Simulation summary

[PBEsol, quasi-harmonic to first order, at constant pressure] BeZrSi (space group P6_3/mmc): PBEsol specific heat at constant pressure at room temperature = 59.1 J/(mol K)
[PBEsol, quasi-harmonic to first order, at constant pressure] Ni2HfScH6 (space group Amm2): PBEsol specific heat at constant pressure at room temperature = 123 J/(mol K)